Simulation summary

When a BiTaO₄(010)/Ba₃V₂O₈(0001) junction is calculated with r²SCAN+rVV10, the W_sep is 0.837 J m-2, the shortest film–substrate distance is 2.26 Å and the interface dipole (ID) is 0.680 eV.
We ran r²SCAN+rVV10 on a Fe₄N(100)/NdSF(001) junction (remark: this method failed a lab check: work of separation) and found that its W_sep is 1.89 J m-2.
When a MnAs(101̄0)/MgO(100) junction is calculated with r²SCAN+rVV10 (remark: this method failed a lab check: work of separation), the W_sep is 0.361 J m-2.
We ran r²SCAN+rVV10 on a TiNiSn(110)/BaSnO₃(110) junction and found that its W_sep is 2.67 J m-2, its shortest film–substrate distance is 1.84 Å and its interface dipole (ID) is -0.156 eV.
We ran r²SCAN+rVV10 on a Pd₄S(110)/PtGe(011) junction and found that its W_sep is 2.97 J m-2, its shortest film–substrate distance is 2.44 Å and its work function difference (Pd₄S minus PtGe) is -0.207 eV.
We ran r²SCAN+rVV10 on a ScAl₃(100)/RuAl(110) junction and found that its W_sep is 4.14 J m-2, its shortest film–substrate distance is 2.52 Å and its work function difference (ScAl₃ minus RuAl) is -0.36 eV.
We ran r²SCAN+rVV10 on the interface between Sn(100) and LaAlO₃(101̄4) (rhombohedral perovskite type) (remark: this method failed a lab check: a work of adhesion's change between two substrates) and found that its W_sep is 0.78 J m-2, its adhesion energy W_ad (capped at twice the metal's surface energy) is 0.78 J m-2 and its wetting angle is 72 °.
When P3121 Te(10-10) on Imma Zn2SnO4(010) [spinel (110)] is calculated with r²SCAN+rVV10, the W_sep is 0.76 J m-2, the shortest film–substrate distance is 2.18 Å and the interface dipole (ID) is -0.09 eV.
We ran r²SCAN+rVV10 on a K₃OI(110)/RbIO₃(112̄0) junction and found that its W_sep is 0.26 J m-2, its shortest film–substrate distance is 2.67 Å and its interface dipole (ID) is -1.58 eV.
When a ZrMo₂(111)/ScNi₂(111) junction is calculated with r²SCAN+rVV10, the W_sep is 4.89 J m-2, the shortest film–substrate distance is 2.45 Å and the work function difference (ZrMo₂ minus ScNi₂) is -0.14 eV.
We ran r²SCAN+rVV10 on F-43m AlSb(110) on R-3m CuAlO2(01-12) and found that its W_sep is 0.98 J m-2, its shortest film–substrate distance is 1.92 Å and its interface dipole (ID) is 1.17 eV.
When a cubic HfO₂(110)/BeSe(110) junction is calculated with r²SCAN+rVV10, the W_sep is 1.82 J m-2, the shortest film–substrate distance is 1.59 Å and the interface dipole (ID) is -2.21 eV.
When Cu(111) on Li3PO4(110) (lithiophosphate structure) is calculated with r²SCAN+rVV10 (remark: this method failed a lab check: a work of adhesion's change between two substrates), the W_sep is 0.480 J m-2, the adhesion energy W_ad (capped at twice the metal's surface energy) is 0.484 J m-2 and the wetting angle is 138 °.
We ran r²SCAN+rVV10 on a NaI(100)/CdTe(110) junction and found that its W_sep is 0.255 J m-2, its shortest film–substrate distance is 3.17 Å and its interface dipole (ID) is -0.579 eV.
When P63mc CdS(0001)A on R-3m Ca2PI(0001) is calculated with r²SCAN+rVV10, the W_sep is 0.751 J m-2, the shortest film–substrate distance is 2.82 Å and the interface dipole (ID) is -0.624 eV.
We ran r²SCAN+rVV10 on a Ta₃N₅(001)/NaCl(100) junction and found that its W_sep is 0.655 J m-2, its shortest film–substrate distance is 2.37 Å and its interface dipole (ID) is 0.378 eV.
When a rhombohedral CuAlO₂(011̄2)/TiCoSb(110) junction is calculated with r²SCAN+rVV10, the W_sep is 1.72 J m-2, the shortest film–substrate distance is 2.08 Å and the interface dipole (ID) is -0.41 eV.
We ran r²SCAN+rVV10 on Cu(001) on HfO2(110) (polar orthorhombic hafnia structure) (remark: this method failed a lab check: a work of adhesion's change between two substrates) and found that its W_sep is 1.56 J m-2, its adhesion energy W_ad (capped at twice the metal's surface energy) is 1.56 J m-2 and its wetting angle is 103 °.
When a PtCoO₂(0001)/hexagonal BN(0001) junction is calculated with r²SCAN+rVV10 (remark: this method failed a lab check: work of separation), the W_sep is 1.26 J m-2.
When a MoP₂(010)/CaSc₂O₄(101) junction is calculated with r²SCAN+rVV10 (remark: this method failed a lab check: work of separation), the W_sep is 0.66 J m-2.
We ran r²SCAN+rVV10 on a BaAg₅(0001)/SrCl₂(111) junction (remark: this method failed a lab check: work of separation) and found that its W_sep is 0.344 J m-2.
We ran r²SCAN+rVV10 on a LaS(100)/hexagonal Co(0001) junction and found that its W_sep is 1.97 J m-2, its shortest film–substrate distance is 2.51 Å and its work function difference (LaS minus Co) is -3.06 eV.
We ran r²SCAN+rVV10 on the interface between CuPd(110) and B₂O₃(011̄1) (trigonal boria type) (remark: this method failed a lab check: a work of adhesion's change between two substrates) and found that its W_sep is 0.50 J m-2, its adhesion energy W_ad (capped at twice the metal's surface energy) is 0.50 J m-2 and its wetting angle is 138 °.
When a K₂SO₄(001)/SnO₂(101) junction, lattice match 2 is calculated with r²SCAN+rVV10, the W_sep is 0.580 J m-2, the shortest film–substrate distance is 2.19 Å and the interface dipole (ID) is -2.57 eV.
We ran r²SCAN+rVV10 on an OsSb₂(010)/SiB₃(100) junction and found that its W_sep is 2.79 J m-2, its shortest film–substrate distance is 2.28 Å and its interface dipole (ID) is -0.50 eV.
When a cubic GeTe(111)/ZnCl₂(100) junction, lattice match 2 is calculated with r²SCAN+rVV10, the W_sep is 0.369 J m-2, the shortest film–substrate distance is 2.50 Å and the interface dipole (ID) is -1.60 eV.
When Pm-3m Fe4N(110) on P21/c Pt5Se4(001) is calculated with r²SCAN+rVV10, the W_sep is 2.56 J m-2, the shortest film–substrate distance is 2.47 Å and the work function difference (Fe₄N minus Pt₅Se₄) is -1.32 eV.
When a VTc(110)/ErMg(110) junction is calculated with r²SCAN+rVV10, the W_sep is 3.32 J m-2, the shortest film–substrate distance is 2.69 Å and the work function difference (VTc minus ErMg) is 0.870 eV.
When a SrTiO₃(110)/CsHgF₃(110) junction is calculated with r²SCAN+rVV10, the W_sep is 1.43 J m-2, the shortest film–substrate distance is 1.99 Å and the interface dipole (ID) is 0.71 eV.
We ran r²SCAN+rVV10 on a CaMoO₄(001)/GeS(001) junction and found that its W_sep is 0.28 J m-2, its shortest film–substrate distance is 2.93 Å and its interface dipole (ID) is 0.32 eV.
We ran r²SCAN+rVV10 on Fd-3m LaMg2(111) on P63/mmc MoSe2(0001) (remark: this method failed a lab check: work of separation) and found that its W_sep is 0.99 J m-2.
When a MgGeP₂(001)/Si(100) junction, lattice match 3 is calculated with r²SCAN+rVV10, the W_sep is 1.76 J m-2, the shortest cross-interface distance d_min is 2.18 Å and the interfacial dipole step Δ_dip is -0.05 eV.